DFT results

Task: estimate the r²SCAN+rVV10 result for Bi2SeS2 in No. 71 (remark: has imaginary modes).
Answer: maximum phonon frequency 284 cm⁻¹ and highest LO phonon frequency at Γ 263 cm⁻¹

Task: estimate the r²SCAN+U result for RuMnZnO6 in No. 102.
Answer: bulk-to-shear modulus ratio 2.59, longitudinal sound velocity 7.32 km/s, transverse speed of sound 3.69 km/s, average sound velocity 4.14 km/s, θD 570 K and theoretical minimum κL 1.8 W/mK

Q: What does PBEsol give for GeTiO4 in No. 65?
A: The modulus of rigidity (Hill average) is 121.7 GPa, the VRH-averaged elastic modulus E is 309.7 GPa, the Poisson's ratio (Voigt–Reuss–Hill average) is 0.272, the speed of sound (longitudinal, polycrystalline) is 8.696 km/s and the transverse elastic wave velocity in the polycrystal is 4.865 km/s.

Task: estimate the r2SCAN result for CuIr2Rh2 in No. 164.
Answer: unscreened Drude plasma energy 6.94 eV, minimum Drude plasma frequency over polarization directions 5.15 eV, plasmonic quality factor −ε1/ε2 at 633 nm 0.75, solar absorptance αs (opaque) 23 %, visible transmittance T_vis at a film thickness of 10 nm 14 % and energy width ΔE of the hyperbolic window 0.00 eV

Q: What does r2SCAN give for the (011) Fe2TlS2 surface in No. 63 (terminated by S over S and Tl2Fe4)?
A: The calculated surface band gap is 0.00 eV.

Q: What does HSE06 give for ordered Mg0.25Zn0.75Se in No. 160?
A: The calculated energy gap is 2.49 eV.

Q: What does r²SCAN with HSE06 band edges give for the N_{Se} defect in CuDy3GeSe7 in No. 173 (Wyckoff 6c, x = 0.09, y = 0.57, z = 0.75, in the chemical potential limit that most favors the defect) (remark: further charges may be stable)?
A: The formation energy with the Fermi level at midgap is 2.25 eV.

Q: What does HSE06 give for the (100) Zn2Rh2Mg surface in No. 127 (slab thickness = 13.8 Å) (remark: doubtful: it includes the strain energy of another functional's geometry)?
A: The γ_surf is 1.46 J m⁻².

Task: estimate the r²SCAN+rVV10 result for PaPbTl2Cl8 in No. 47.
Answer: b-axis electron effective mass 40 m0

Task: estimate the r2SCAN result for Al4BaO7 in No. 62.
Answer: energy above hull (E_hull) 40 meV/atom, cohesion energy 6.31 eV atom⁻¹ and calculated density 3.66 g/cm³

Q: What does r²SCAN+rVV10 give for ThRbSe2F in No. 11?
A: The ΔE(VB1–VB2) is 0.01 eV.

Task: estimate the optPBE-vdW result for antiperovskite Sr3SnO in Pm-3m.
Answer: frequency of the lowest Γ-point optical mode (negative values denote imaginary frequencies) 80.66 cm⁻¹

Task: estimate the r2SCAN result for Mn3Ta2Ge in No. 194.
Answer: real part of the relative permittivity at 633 nm 1.9 and Im(ε) at 633 nm 25

Q: What does r2SCAN give for V2InO5 in No. 63?
A: The calculated width of the forbidden gap in the insulating spin sub-band is 4.28 eV.

Q: What does r²SCAN+rVV10 give for HfTi4Se10 in P-3m1?
A: The EFG Vzz (Hf) is -9.15 ×10²¹ V/m², the EFG asymmetry parameter η at the Hf site is 0.00, the modulus of the hafnium nuclear quadrupole coupling e²Qq/h is 746 MHz and the max. NQR freq. (Hf) is 160 MHz.

Task: estimate the HSE06 result for Li2FeSnO4 in C2/c.
Answer: calculated Eg (direct) 2.11 eV and calculated band gap with SOC 2.11 eV

Q: What does r²SCAN+rVV10 and r²SCAN give for ordered Mg0.5Cd0.5GeAs2 in No. 82?
A: The largest thickness-shear coupling k² is 0.2 %, the maximum effective transverse piezoelectric coefficient e31,f is 0.11 C/m² and the largest piezoelectric energy harvesting (PEH) figure of merit is 0.1 GPa.

Q: What does r2SCAN give for Pt2LaB in No. 180?
A: The calculated density is 12.63 g/cm³, the formation energy with respect to competing phases is -15 meV/atom, the cohesion energy is 6.36 eV atom⁻¹ and the total density of states (TDOS) at EF is 0.26 per eV per atom.

Task: estimate the r²SCAN shifted to the HSE06 gap result for HfLa2N2S2 in No. 139.
Answer: calculated optical absorption onset relative to Eg 0.08 eV, threshold energy for direct absorption of 10 per micrometer 3.23 eV, direct optical absorption coefficient α at λ = 589 nm 4.3 per μm and theoretical maximum power conversion efficiency of a 0.5 μm thick solar cell from direct absorption 24.2 %

Task: estimate the r²SCAN+rVV10 result for P4_12_12 TeO2(101) with a P4/mmm TaRu(101) overlayer.
Answer: shortest film–substrate distance 1.86 Å and interfacial dipole 0.29 eV

Task: estimate the r²SCAN+rVV10 result for Pmmn Ag3Sn(001) with a P6_3/mmc Mg(10-11) overlayer.
Answer: W_sep 1.67 J m⁻², shortest film–substrate distance 2.73 Å and contact potential difference (CPD) -0.517 eV

Q: What does DD-RSH-CAM give for CO2 in Pa-3 (at 1.5 GPa)?
A: The calculated energy gap is 12.50 eV.

Q: What does r²SCAN+rVV10 with HSE06 band edges give for the CuZn(110)–LaAlO3(10−14) interface?
A: The Schottky barrier Φn is 1.62 eV.

Task: estimate the r2SCAN result for ZnCe2BaS5 in No. 140.
Answer: modulus of rigidity 35.9 GPa, modulus of elasticity 90.3 GPa, Poisson ratio (ν) 0.26, calculated density 4.98 g/cm³, K 62.2 GPa and universal elastic anisotropy index 0.05